InSbO4 in I41md by r2SCAN → electron occupation of the 5p subshell per antimony atom 1.1, band center ε_5p − E_VBM of occupied Sb states -4.71 eV, electron occupation of the 2p subshell per oxygen atom 5.0, band center ε_2p − E_VBM of occupied O states -2.47 eV
GaZnCuNi in #99 by r2SCAN → electron occupation of the 3d subshell per nickel atom 9.0, occupied Ni 3d band centre relative to EF -1.98 eV, electron occupation of the 3d subshell per copper atom 9.8, occupied Cu 3d band centre relative to EF -3.69 eV, electron occupation of the 3d subshell per zinc atom 10, occupied Zn 3d band centre relative to EF -7.68 eV
PdY₂As₂ in #186 by r2SCAN → electron occupation of the 4d subshell per yttrium atom 1.9, electron occupation of the 4d subshell per palladium atom 9.3, occupied Pd 4d band centre relative to EF -3.71 eV, electron occupation of the 4s subshell per arsenic atom 1.5, occupied As 4s band centre relative to EF -11.37 eV, electron occupation of the 4p subshell per arsenic atom 4.0
V4CAs2N in P-3m1 by r2SCAN → electron occupation of the 4p subshell per arsenic atom 3.6, occupied As 4p band centre relative to EF -4.12 eV, electron occupation of the 2p subshell per nitrogen atom 4.1, occupied N 2p band centre relative to EF -6.21 eV
Sc6Te3Se2S in C2/m by r2SCAN → electron occupation of the 4p subshell per selenium atom 4.8, occupied Se 4p band centre relative to EF -4.96 eV, electron occupation of the 3p subshell per sulfur atom 4.5, occupied S 3p band centre relative to EF -5.90 eV
GaPO₄ (gallium phosphate) in #148 by r2SCAN → electron occupation of the 4s subshell per gallium atom 0.5, band center ε_4s − E_VBM of occupied Ga states -7.39 eV, electron occupation of the 4p subshell per gallium atom 0.8, band center ε_4p − E_VBM of occupied Ga states -4.42 eV, electron occupation of the 3p subshell per phosphorus atom 1.0, band center ε_3p − E_VBM of occupied P states -4.75 eV
SnAu₃Mg₂La₃ in #38 by r2SCAN → electron occupation of the 5s subshell per tin atom 1.5, occupied Sn 5s band centre relative to EF -7.19 eV, electron occupation of the 5p subshell per tin atom 3.2, occupied Sn 5p band centre relative to EF -2.11 eV
ZnGaSn in F-43m by r2SCAN → electron occupation of the 3d subshell per zinc atom 9.9, occupied Zn 3d band centre relative to EF -7.97 eV, electron occupation of the 4s subshell per gallium atom 1.5, occupied Ga 4s band centre relative to EF -5.65 eV, electron occupation of the 4p subshell per gallium atom 2.1, occupied Ga 4p band centre relative to EF -3.85 eV
C₁₂H₆N₁₈ORb₂ in #15 by r²SCAN+rVV10 → electron occupation of the 4p subshell per rubidium atom 6.0, band center ε_4p − E_VBM of occupied Rb states -8.30 eV, electron occupation of the 2p subshell per carbon atom 1.9, band center ε_2p − E_VBM of occupied C states -5.26 eV, electron occupation of the 2p subshell per oxygen atom 5.1, band center ε_2p − E_VBM of occupied O states -3.13 eV
BaIrSn2Ge in I4mm by r2SCAN → electron occupation of the 5p subshell per barium atom 6.0, occupied Ba 5p band centre relative to EF -13.33 eV, electron occupation of the 5d subshell per iridium atom 8.2, occupied Ir 5d band centre relative to EF -2.63 eV, electron occupation of the 5s subshell per tin atom 1.5, occupied Sn 5s band centre relative to EF -7.16 eV
Al₃Au₂La in #191 by r2SCAN → electron occupation of the 5d subshell per lanthanum atom 2.2, occupied La 5d band centre relative to EF -2.68 eV, electron occupation of the 4f subshell per lanthanum atom 0.2, occupied La 4f band centre relative to EF -1.97 eV, electron occupation of the 5d subshell per gold atom 9.5, occupied Au 5d band centre relative to EF -5.79 eV
SnScF₇ in #14 by r2SCAN → electron occupation of the 3d subshell per scandium atom 0.9, band center ε_3d − E_VBM of occupied Sc states -2.46 eV, electron occupation of the 5s subshell per tin atom 0.5, band center ε_5s − E_VBM of occupied Sn states -5.72 eV, electron occupation of the 5p subshell per tin atom 0.6, band center ε_5p − E_VBM of occupied Sn states -3.26 eV
La6Cu2Zn in Immm by r2SCAN → electron occupation of the 5d subshell per lanthanum atom 2.4, occupied La 5d band centre relative to EF -1.27 eV, electron occupation of the 4f subshell per lanthanum atom 0.1, occupied La 4f band centre relative to EF -1.06 eV, electron occupation of the 3d subshell per copper atom 9.6, occupied Cu 3d band centre relative to EF -3.39 eV
TaSr₃NaO₆ in #167 by r2SCAN → electron occupation of the 5d subshell per tantalum atom 2.4, band center ε_5d − E_VBM of occupied Ta states -3.02 eV, electron occupation of the 2p subshell per oxygen atom 5.2, band center ε_2p − E_VBM of occupied O states -1.48 eV
C14H11NO2 in P-1 by r²SCAN+rVV10 → electron occupation of the 2p subshell per nitrogen atom 3.5, band center ε_2p − E_VBM of occupied N states -6.38 eV
AuPd₄Y₂Ge₃ in #115 by r2SCAN → electron occupation of the 4d subshell per yttrium atom 1.9, occupied Y 4d band centre relative to EF -2.61 eV, electron occupation of the 4d subshell per palladium atom 9.3, occupied Pd 4d band centre relative to EF -3.63 eV, electron occupation of the 5d subshell per gold atom 9.6, occupied Au 5d band centre relative to EF -4.73 eV
ZnLaCa₂ in #99 by r2SCAN → electron occupation of the 5d subshell per lanthanum atom 2.8, occupied La 5d band centre relative to EF -1.10 eV, electron occupation of the 4f subshell per lanthanum atom 0.1, occupied La 4f band centre relative to EF -0.75 eV, electron occupation of the 3d subshell per zinc atom 10, occupied Zn 3d band centre relative to EF -7.13 eV
LaMg4Zn8 in I4/mmm by r2SCAN → electron occupation of the 5d subshell per lanthanum atom 3.5, occupied La 5d band centre relative to EF -1.97 eV, electron occupation of the 4f subshell per lanthanum atom 0.2, occupied La 4f band centre relative to EF -1.45 eV, electron occupation of the 3d subshell per zinc atom 10, occupied Zn 3d band centre relative to EF -7.69 eV
Al₂Y₅Te in #140 by r2SCAN → electron occupation of the 5p subshell per tellurium atom 4.4, occupied Te 5p band centre relative to EF -4.47 eV
Hf2Co2Sn in Cmmm by r2SCAN → electron occupation of the 5d subshell per hafnium atom 3.1, occupied Hf 5d band centre relative to EF -2.43 eV, electron occupation of the 3d subshell per cobalt atom 7.9, occupied Co 3d band centre relative to EF -2.03 eV, electron occupation of the 5s subshell per tin atom 1.4, occupied Sn 5s band centre relative to EF -7.89 eV
C₇H₁₅NO₃ in #4 by r²SCAN+rVV10 → electron occupation of the 2p subshell per nitrogen atom 2.4, band center ε_2p − E_VBM of occupied N states -6.09 eV
Bi₅Sn₂Sr₄ in #10 by r²SCAN+rVV10 → electron occupation of the 5s subshell per tin atom 1.6, occupied Sn 5s band centre relative to EF -7.25 eV, electron occupation of the 5p subshell per tin atom 3.2, occupied Sn 5p band centre relative to EF -2.27 eV, electron occupation of the 6s subshell per bismuth atom 1.9, occupied Bi 6s band centre relative to EF -10.76 eV
GaIn₃Ag₄Ba₂ in #115 by r2SCAN → electron occupation of the 5p subshell per barium atom 6.0, occupied Ba 5p band centre relative to EF -13.76 eV, electron occupation of the 4d subshell per silver atom 9.8, occupied Ag 4d band centre relative to EF -4.99 eV, electron occupation of the 5s subshell per indium atom 1.5, occupied In 5s band centre relative to EF -5.39 eV
FeC₄PH₁₂Br₄ in #216 by r²SCAN+rVV10 → electron occupation of the 3d subshell per iron atom 6.1, band center ε_3d − E_VBM of occupied Fe states -3.59 eV, electron occupation of the 2p subshell per carbon atom 3.6, electron occupation of the 3p subshell per phosphorus atom 2.5, electron occupation of the 1s subshell per hydrogen atom 0.6, band center ε_1s − E_VBM of occupied H states -4.57 eV